{"compound": "SrMg2RhZn", "space_group": "P4/mmm, No. 123", "method": "r²SCAN", "mean Bader charge (Sr) [e]": 1.32, "mean Bader charge (Mg) [e]": 1.20, "mean Bader charge (Rh) [e]": -3.43, "mean Bader charge (Zn) [e]": -0.30}